Calculated properties

Task: estimate the HSE06+BSE result for carbon tetrafluoride phase II (at 3 GPa).
Answer: Eb (lowest direct exciton) 3.381 eV, lowest dipole-allowed exciton energy 10.06 eV and refractive index at 589 nm including excitonic effects 1.392

Task: estimate the HSE06 + SOC result for CB electrons in NaCu3Te2 (R-3m).
Answer: maximum S²σ/τ at 300 K 11 ×10¹⁰ W/(m K² s), maximum S²σ/τ at 600 K 33 ×10¹⁰ W/(m K² s) and maximum S²σ/τ at 900 K 63 ×10¹⁰ W/(m K² s)

Q: What does PBEsol+DMFT give for Pt_Ni (site 4 of 5) in Ru2Co3Ni5 (P3m1) (doped with 20% platinum)?
A: The max. long-lived d moment (PM state) is 1.149 μ_B and the maximum instantaneous local moment of a d shell is 1.733 μ_B.

Task: estimate the r2SCAN shifted to the HSE06 gap result for Na3DyEr2S6 (C2/m).
Answer: RI (λ = 589 nm, ⊥ ab plane) 2.22, refractive index at 589 nm for light polarized along a 2.36 and refractive index at 589 nm for light polarized along b 2.36

Task: estimate the SevenNet-l3i5 (machine-learned potential) result for TiNbMoIr (F-43m).
Answer: minimum optical phonon frequency ω_min at the Γ point (imaginary modes negative) -63.55 cm-1

Task: estimate the r2SCAN+rVV10 with HSE06 band edges result for interstitial Nd in TlNdS2 (R-3m) (remark: 4f levels left out).
Answer: charge-state transition level (+2/+3) referenced to the VBM 1.06 eV

Q: What does r2SCAN+rVV10 give for Pm-3m ErMg(100) on P4/nmm Ba2OTe(001)?
A: The shortest distance across the interface is 3.27 Å and the interface dipole Δ is 1.21 eV.

Task: estimate the r2SCAN with HSE06 band edges result for interstitial Cu in LaCuSe2 (P21/c) (in the growth that favours it most).
Answer: defect formation energy of the +1 charge state for EF at the valence band edge -0.10 eV and defect formation energy of the -1 charge state for EF at the valence band edge 3.11 eV